intermetallic Pd$_{2}$PtAu$_{9}$ in P4/mmm by r²SCAN -> Pd 4d electron count per atom (filled states) 9.5, occupied Pd 4d band center relative to the Fermi level -2.01 eV, Pt 5d electron count per atom (filled states) 9.3, occupied Pt 5d band center relative to the Fermi level -2.22 eV, Au 5d electron count per atom (filled states) 9.7, occupied Au 5d band center relative to the Fermi level -4.09 eV
Ba2AlH7 in C2/c by r²SCAN -> Ba 5p electron count per atom (filled states) 6.0, VBM-referenced center of mass of the occupied Ba 5p partial DOS -11.68 eV, Al 3p electron count per atom (filled states) 2.2, VBM-referenced center of mass of the occupied Al 3p partial DOS -2.68 eV, H 1s electron count per atom (filled states) 1.4, VBM-referenced center of mass of the occupied H 1s partial DOS -1.77 eV
AcAuSbH in P3m1 by r²SCAN -> Ac 6d electron count per atom (filled states) 2.1, VBM-referenced center of mass of the occupied Ac 6d partial DOS -3.56 eV, Ac 5f electron count per atom (filled states) 0.5, VBM-referenced center of mass of the occupied Ac 5f partial DOS -3.35 eV, Au 5d electron count per atom (filled states) 9.6, VBM-referenced center of mass of the occupied Au 5d partial DOS -5.31 eV
intermetallic LaMgSn$_{2}$ in I-42m by r²SCAN -> La 5d electron count per atom (filled states) 2.3, occupied La 5d band center relative to the Fermi level -2.14 eV, La 4f electron count per atom (filled states) 0.2, occupied La 4f band center relative to the Fermi level -1.31 eV, Sn 5s electron count per atom (filled states) 1.5, occupied Sn 5s band center relative to the Fermi level -7.17 eV
cobalt platinum telluride (CoPt$_{2}$Te$_{6}$) in P-31m by r2SCAN+rVV10 -> Co 3d electron count per atom (filled states) 8.0, occupied Co 3d band center relative to the Fermi level -1.84 eV, Pt 5d electron count per atom (filled states) 8.8, occupied Pt 5d band center relative to the Fermi level -4.15 eV, Te 5s electron count per atom (filled states) 1.9, occupied Te 5s band center relative to the Fermi level -11.79 eV
potassium lithium manganese bromide (K$_{3}$LiMn$_{2}$Br$_{9}$) in P-3m1 by r2SCAN+U+rVV10 -> K 3p electron count per atom (filled states) 6.0, occupied K 3p band center relative to the Fermi level -12.85 eV, Mn 3d electron count per atom (filled states) 5.2, occupied Mn 3d band center relative to the Fermi level -3.90 eV, Br 4p electron count per atom (filled states) 5.6, occupied Br 4p band center relative to the Fermi level -1.99 eV
La3Pd2Cu4 in C2/m by r²SCAN -> La 5d electron count per atom (filled states) 2.2, occupied La 5d band center relative to the Fermi level -2.41 eV, La 4f electron count per atom (filled states) 0.2, occupied La 4f band center relative to the Fermi level -2.21 eV, Pd 4d electron count per atom (filled states) 9.3, occupied Pd 4d band center relative to the Fermi level -3.29 eV
CoCr3P6Te2O24 in P1 by r2SCAN+U -> Te 5s electron count per atom (filled states) 1.7, VBM-referenced center of mass of the occupied Te 5s partial DOS -10.30 eV, Te 5p electron count per atom (filled states) 2.0, VBM-referenced center of mass of the occupied Te 5p partial DOS -5.03 eV, O 2p electron count per atom (filled states) 5.0, VBM-referenced center of mass of the occupied O 2p partial DOS -3.93 eV
intermetallic LaAuInGa$_{2}$ in Imm2 by r²SCAN -> La 5d electron count per atom (filled states) 2.1, occupied La 5d band center relative to the Fermi level -2.37 eV, La 4f electron count per atom (filled states) 0.2, occupied La 4f band center relative to the Fermi level -1.58 eV, Au 5d electron count per atom (filled states) 9.5, occupied Au 5d band center relative to the Fermi level -5.32 eV
barium iridium gold nitride (Ba$_{2}$IrAuN) in P4/mmm by r2SCAN+rVV10 -> Ba 5p electron count per atom (filled states) 5.9, occupied Ba 5p band center relative to the Fermi level -13.76 eV, Ir 5d electron count per atom (filled states) 7.8, occupied Ir 5d band center relative to the Fermi level -2.81 eV, Au 5d electron count per atom (filled states) 9.8, occupied Au 5d band center relative to the Fermi level -4.54 eV
Hf3PdPt2In2Al in Amm2 by r²SCAN -> Hf 5d electron count per atom (filled states) 2.9, occupied Hf 5d band center relative to the Fermi level -3.00 eV, Pd 4d electron count per atom (filled states) 9.2, occupied Pd 4d band center relative to the Fermi level -4.34 eV, Pt 5d electron count per atom (filled states) 8.8, occupied Pt 5d band center relative to the Fermi level -4.39 eV
sodium thallium indium bromide (NaTlIn$_{2}$Br$_{8}$) in R32 by r2SCAN+rVV10 -> Tl 6s electron count per atom (filled states) 2.0, VBM-referenced center of mass of the occupied Tl 6s partial DOS -3.65 eV, Tl 6p electron count per atom (filled states) 0.6, In 5s electron count per atom (filled states) 0.9, VBM-referenced center of mass of the occupied In 5s partial DOS -5.76 eV, In 5p electron count per atom (filled states) 1.5
intermetallic Nd$_{3}$Tl$_{5}$ in Cmcm by r²SCAN -> Nd 5d electron count per atom (filled states) 2.2, occupied Nd 5d band center relative to the Fermi level -1.80 eV, Tl 6s electron count per atom (filled states) 1.3, occupied Tl 6s band center relative to the Fermi level -6.51 eV, Tl 6p electron count per atom (filled states) 1.9, occupied Tl 6p band center relative to the Fermi level -2.13 eV
K2PbZrS4 in P2/m by r2SCAN+rVV10 -> K 3p electron count per atom (filled states) 6.0, VBM-referenced center of mass of the occupied K 3p partial DOS -14.08 eV, Pb 6s electron count per atom (filled states) 1.9, VBM-referenced center of mass of the occupied Pb 6s partial DOS -6.87 eV, Pb 6p electron count per atom (filled states) 1.6, Zr 4d electron count per atom (filled states) 2.5
TaIr2Ge2 in Pnnm by r²SCAN -> Ge 4p electron count per atom (filled states) 2.7, occupied Ge 4p band center relative to the Fermi level -4.70 eV
Pb$_{3}$(AsO$_{4}$)Br$_{3}$ in R3m by r2SCAN+rVV10 -> As 4p electron count per atom (filled states) 1.2, VBM-referenced center of mass of the occupied As 4p partial DOS -4.86 eV, O 2p electron count per atom (filled states) 4.9, VBM-referenced center of mass of the occupied O 2p partial DOS -2.71 eV, Br 4p electron count per atom (filled states) 5.4, VBM-referenced center of mass of the occupied Br 4p partial DOS -1.23 eV
C13H8Cu2N2O5 in C2/c by r2SCAN+rVV10 -> C 2p electron count per atom (filled states) 2.5, VBM-referenced center of mass of the occupied C 2p partial DOS -5.81 eV, O 2p electron count per atom (filled states) 4.7, VBM-referenced center of mass of the occupied O 2p partial DOS -4.53 eV
MgRhIn4 in Pmma by r²SCAN -> Rh 4d electron count per atom (filled states) 8.5, occupied Rh 4d band center relative to the Fermi level -2.63 eV, In 5s electron count per atom (filled states) 1.1, occupied In 5s band center relative to the Fermi level -5.72 eV, In 5p electron count per atom (filled states) 2.2, occupied In 5p band center relative to the Fermi level -3.37 eV
Sr3Au3Zn8 in C2/m by r²SCAN -> Au 5d electron count per atom (filled states) 9.8, occupied Au 5d band center relative to the Fermi level -4.78 eV, Zn 3d electron count per atom (filled states) 10, occupied Zn 3d band center relative to the Fermi level -7.46 eV
Ag$_{5}$GeO$_{4}$ in P2$_{1}$/c by r²SCAN -> O 2p electron count per atom (filled states) 5.1, VBM-referenced center of mass of the occupied O 2p partial DOS -3.33 eV
lanthanum beryllium chromium sulfide (La$_{3}$BeCrS$_{7}$) in P6$_{3}$ by r²SCAN -> La 5d electron count per atom (filled states) 1.7, La 4f electron count per atom (filled states) 0.2, VBM-referenced center of mass of the occupied La 4f partial DOS -1.41 eV, Cr 3d electron count per atom (filled states) 4.7, VBM-referenced center of mass of the occupied Cr 3d partial DOS -2.28 eV, S 3p electron count per atom (filled states) 4.7
intermetallic Pt$_{3}$Zn in Cmmm by r²SCAN -> Pt 5d electron count per atom (filled states) 9.0, occupied Pt 5d band center relative to the Fermi level -3.46 eV, Zn 3d electron count per atom (filled states) 10, occupied Zn 3d band center relative to the Fermi level -7.35 eV
lanthanum palladium copper arsenide (La$_{2}$Pd$_{3}$CuAs$_{4}$) in P-4m2 by r²SCAN -> Cu 3d electron count per atom (filled states) 9.7, occupied Cu 3d band center relative to the Fermi level -3.17 eV, As 4s electron count per atom (filled states) 1.6, occupied As 4s band center relative to the Fermi level -11.55 eV, As 4p electron count per atom (filled states) 3.6, occupied As 4p band center relative to the Fermi level -3.86 eV
intermetallic MgZrCu$_{3}$ in Cmcm by r²SCAN -> Zr 4d electron count per atom (filled states) 3.4, occupied Zr 4d band center relative to the Fermi level -2.18 eV, Cu 3d electron count per atom (filled states) 9.7, occupied Cu 3d band center relative to the Fermi level -3.22 eV
zirconium tantalum aluminum carbide (Zr$_{4}$Ta$_{2}$Al$_{3}$C$_{3}$) in C2/c by r²SCAN -> Zr 4d electron count per atom (filled states) 3.0, occupied Zr 4d band center relative to the Fermi level -2.57 eV, Ta 5d electron count per atom (filled states) 3.8, occupied Ta 5d band center relative to the Fermi level -2.90 eV, Al 3p electron count per atom (filled states) 2.3, occupied Al 3p band center relative to the Fermi level -2.48 eV
potassium cadmium chloride (K$_{3}$CdCl$_{5}$) in I4/mcm by r2SCAN+rVV10 -> K 3p electron count per atom (filled states) 6.0, VBM-referenced center of mass of the occupied K 3p partial DOS -11.95 eV, Cd 4d electron count per atom (filled states) 10, VBM-referenced center of mass of the occupied Cd 4d partial DOS -7.33 eV, Cl 3p electron count per atom (filled states) 5.7, VBM-referenced center of mass of the occupied Cl 3p partial DOS -1.63 eV
potassium manganese chromium oxide (K$_{2}$Mn$_{2}$CrO$_{6}$) in C2 by r2SCAN+U -> O 2p electron count per atom (filled states) 5.0, VBM-referenced center of mass of the occupied O 2p partial DOS -3.67 eV
PdGa2I8 in C2/m by r2SCAN+rVV10 -> Pd 4d electron count per atom (filled states) 9.1, VBM-referenced center of mass of the occupied Pd 4d partial DOS -2.04 eV, Ga 4s electron count per atom (filled states) 1.1, VBM-referenced center of mass of the occupied Ga 4s partial DOS -7.03 eV, Ga 4p electron count per atom (filled states) 1.8, I 5p electron count per atom (filled states) 5.1
Ba3Au4Ga4 in Immm by r²SCAN -> Ba 5p electron count per atom (filled states) 6.0, occupied Ba 5p band center relative to the Fermi level -13.71 eV, Au 5d electron count per atom (filled states) 9.7, occupied Au 5d band center relative to the Fermi level -4.84 eV, Ga 4s electron count per atom (filled states) 1.5, occupied Ga 4s band center relative to the Fermi level -5.99 eV
intermetallic La$_{5}$Au$_{2}$Ga in I4/mcm by r²SCAN -> La 5d electron count per atom (filled states) 2.2, occupied La 5d band center relative to the Fermi level -1.56 eV, La 4f electron count per atom (filled states) 0.1, occupied La 4f band center relative to the Fermi level -1.30 eV, Au 5d electron count per atom (filled states) 9.5, occupied Au 5d band center relative to the Fermi level -5.02 eV
intermetallic Pd$_{12}$Au$_{3}$Ga in P4/mmm by r²SCAN -> Pd 4d electron count per atom (filled states) 9.3, occupied Pd 4d band center relative to the Fermi level -2.40 eV, Au 5d electron count per atom (filled states) 9.7, occupied Au 5d band center relative to the Fermi level -4.02 eV, Ga 4s electron count per atom (filled states) 1.2, occupied Ga 4s band center relative to the Fermi level -6.96 eV
silver tin selenide (Ag$_{2}$SnSe$_{3}$) in Cmc2$_{1}$ by r2SCAN+rVV10 -> Ag 4d electron count per atom (filled states) 9.8, VBM-referenced center of mass of the occupied Ag 4d partial DOS -3.37 eV, Sn 5s electron count per atom (filled states) 1.3, VBM-referenced center of mass of the occupied Sn 5s partial DOS -8.44 eV, Sn 5p electron count per atom (filled states) 2.0, Se 4p electron count per atom (filled states) 4.7